DFT results

formula; symmetry; case; functional; remark; result
Fr2B2S5; Cmcm, orthorhombic; -; r2SCAN+rVV10; -; "electric field gradient (EFG) V_zz at francium nuclei -12.2 ×10²¹ V/m²; EFG asymmetry parameter η at the Fr site 0.53; electric field gradient (EFG) V_zz at boron nuclei 2.12 ×10²¹ V/m²; EFG asymmetry parameter η at the B site 0.68; magnitude of the B quadrupole coupling constant 2.09 MHz; highest zero-field quadrupole resonance frequency of the B nuclei 1.12 MHz"
AgTe2S; Cm; -; r2SCAN+rVV10; -; "shear modulus μ 13.5 GPa; modulus of elasticity 36.1 GPa; Poisson ratio 0.34; calculated density 6.34 g/cc; bulk modulus under hydrostatic loading 35.9 GPa; A_U 2.1"
C13H13FN2OS; P-1, triclinic; -; r2SCAN+rVV10; -; "band-gap shift per unit pressure -155 meV/GPa; calculated volume deformation potential of the band gap a_V 1.56 eV; calculated volume deformation potential of the minimum direct band gap 1.28 eV; bulk modulus under hydrostatic loading 10.1 GPa"
TbPrH2Br4; P-6m2, hexagonal; -; r2SCAN+rVV10; 4f levels left out; "E_hull 10 meV atom⁻¹; calculated density 5.53 g/cc"
Sb2Te2Se(0001) (R-3m)/molybdenum disulfide (0001) (P63/mmc) heterojunction; -; -; r2SCAN+rVV10 with HSE06 band edges; -; "VBO (Sb2Te2Se − MoS2) 0.855 eV; CBO (Sb2Te2Se − MoS2) -0.385 eV"
Ge2TeSe; R-3m, rhombohedral; -; DFT-r2SCAN; has imaginary modes; wavenumber of the most imaginary phonon mode -119 cm^-1
AgF; P63/mmc; -; DFT-r2SCAN; -; electron effective mass m* 0.44 m_0
CuCoMo2Nb2Ti2; P-4m2, tetragonal; -; WC; -; magnetization M 0.07 Bohr magnetons per atom
GaHg2NaS4; I-42m, tetragonal; -; SOGGA; -; calculated electronic band gap 0.78 eV
YZrSb; I4/mmm; (110) surface, ending in half a plane of Zr over YSb; r2SCAN+rVV10; -; perpendicular relaxation of the outermost zirconium atoms away from the slab's central plane -0.21 Å
potassium cuprate(III) (010) (Cmcm) on barium stannate (100) (Pm-3m); -; -; r2SCAN+rVV10; -; "ideal work of separation 0.962 J/m^2; shortest film–substrate distance 2.22 Å; interface dipole potential step ΔV -3.37 eV"
PdNa2C2; P-3m1, trigonal; hole carriers; r2SCAN + SOC; The undoped crystal's own electrons and holes change the coefficient by 10 μV/K or more up to 10¹⁹ per cm³ at 900 K, and the second set's often at heavier doping and lower temperature too. Those values hang on the gap, and on giving electrons and holes the same relaxation time. r2SCAN usually makes a gap too narrow. HSE06 gives these bands a gap of 1.49 eV; "Seebeck coefficient (1e+18 cm⁻³ doping, 600 K) 768 μV K⁻¹; Seebeck coefficient (1e+19 cm⁻³ doping, 600 K) 571 μV K⁻¹; Seebeck coefficient (1e+20 cm⁻³ doping, 600 K) 375 μV K⁻¹; Seebeck coefficient (1e+21 cm⁻³ doping, 600 K) 193 μV K⁻¹"